Computed values

| Formula | Space group | Theory | Result |
|---|---|---|---|
| Ge₆SnTe₈ | R3̄, No. 148 | rev-vdW-DF2 | cell volume V (hexagonal axes) 1358 Å³; number of formula units Z 3 |
| Na₂TmSbTe₄ | P2/m, No. 10 | r2SCAN+rVV10 | unit cell volume (8 atoms) 246.1 Å³ |
| CaMg₇Ge₄ | P4̄3m, No. 215 | PET-OMAD-S (machine-learned potential) | unit cell volume 269.3 Å³; number of formula units Z 1; volume per atom 22.44 Å³ |
| TaNi3 | Pm-3m | hybrid DFT (HSE06) | unit-cell volume (4 atoms) 48.33 Å³ |